First-principles data

Crystal & Symmetry & Functional & Unit cell volume (Z = 1) [Å³] & Volume per atom [Å³] \\
\hline
trigonal Ti3TeSe5 & P31m, no. 157 & r²SCAN+D3(BJ) & 205.8 & 22.87 \\